Compound & Space group & Theory & Remark & Formation energy from the elements [eV per atom] \\
\hline
BaCdO$_2$ & R$\bar{3}$m & HSE & doubtful: it includes the strain energy of another functional's geometry & -1.75 \\